First-principles data

PrNiBi (F-43m)
functional: r2SCAN+rVV10
volumetric mass density: 9.41 g/cc
E_hull (compound itself excluded from the hull): 88 meV per atom

HgTa2S4 (Pmm2)
functional: r2SCAN+rVV10
volumetric mass density: 7.51 g/cc
E_hull (compound itself excluded from the hull): 61 meV per atom
cohesive energy: 5.23 eV/atom
N(E_F): 0.34 per eV per atom